{"formula": "B6Ba2Ir3Os3Sr", "sg": "F222", "xc": "r2SCAN, with independent particles", "Im(ñ) of the film at 248 nm": 1.76, "248 nm refractive index (RI) of the film": 2.08}